Within DFT (r2SCAN), K$_{4}$Pa$_{3}$UN$_{8}$ (#166) is found to have a CBM effective mass of 8.70 m_e.
Within PBEsol+DMFT at 600 K with a fixed double counting, paramagnetic, LuYCo2C2 (P42/mcm) is found to have a paramagnetic DMFT band gap of 0.0 eV, an effective mass enhancement from dynamical mean-field theory of 2.18, a linear specific-heat coefficient γ (DMFT, per f.u.) of 36.4 mJ/(mol K²), a largest single-axis instantaneous local moment from dynamical mean-field theory of 1.54 Bohr magnetons and a max. long-lived local moment m$_{z}$ (DMFT, PM phase) of 0.66 Bohr magnetons.
Within DFT (r2SCAN), a stannite-type Cu$_{2}$FeGeSe$_{4}$(001) slab (outermost layer a half layer of Cu, subsurface 2 Se) is found to have an out-of-plane displacement of outer copper atoms (positive away from the slab centre) of -1.23 angstrom.
Within DFT (r2SCAN), Ca$_{5}$LaTl$_{6}$ (#65) is found to have a ΔE$_{f}$ of -0.53 eV per atom.
VMn$_{2}$Ir (#225) was studied in DFT (r2SCAN), where its interband ε$_{2}$ at 0.5 eV equals 32, its interband ε$_{2}$ at 0.75 eV equals 22, its interband ε$_{2}$ at 1 eV equals 25, its interband ε$_{2}$ at 1.25 eV equals 21, its interband ε$_{2}$ at 1.5 eV equals 14 and its interband ε$_{2}$ at 2 eV equals 28.
Within r2SCAN+U shifted to the HSE06 gap, Mg$_{3}$Ni$_{3}$MnO$_{8}$ (#166) is found to have a RI at 589 nm (polarization ⊥ c) of 2.06 and a real part of the refractive index for E ∥ c at 589 nm of 2.03.
BaSrCo4O8 (P-31m) was studied in DFT (r2SCAN) (remark: not the ground state), where its ΔE$_{f}$ equals -1.76 eV per atom.
Y$_{3}$InP (#62) was studied in r2SCAN+rVV10, where its ħω_p equals 2.35 eV, its root-mean-square Fermi velocity equals 3.16 ×10⁵ m/s, its product of electrical resistivity ρ and carrier mean free path λ equals 31.1 ×10⁻¹⁶ Ω m², its minimum plasma frequency equals 0.85 eV, its maximum plasma frequency equals 3.78 eV and its best-axis ρλ equals 12.7 ×10⁻¹⁶ Ω m².
Ba2YMoO6 (C2/m) was studied in r2SCAN+U, where its per-atom electron population of the occupied O(2p) states equals 5.0 and its occupied O 2p band centre relative to the VBM equals -3.36 eV.
Within DFT (r2SCAN), Rb$_{2}$SOF$_{4}$ (#63) is found to have a ΔE$_{f}$ of -2.26 eV per atom.
Within r2SCAN + SOC, C8H20N6NiS2 (P-1) is found to have a band gap E$_{g}$ including spin-orbit coupling (r2SCAN) of 1.73 eV.
The (10-10) surface of Ni3Sn (P63/mmc) (13.6 Å film) was studied in hybrid DFT (HSE06) (remark: doubtful: it includes the strain energy of another functional's geometry), where its surface formation energy equals 1.53 J/m^2.